Bi12GeO20 (space group I23, no. 197) / rVV10 / unit cell volume: 1091 Å³ / number of formula units Z: 2
Ti3VO8 (space group Immm, no. 71) / PBEsol / unit cell volume: 244.5 Å³ / number of formula units Z: 2 / volume per atom: 10.19 Å³